We ran r2SCAN on RbLi4Ag3Cl12 in Im-3 and found that its cell volume V (Z = 2) is 865.2 Å³ and its volume per atom is 21.63 Å³.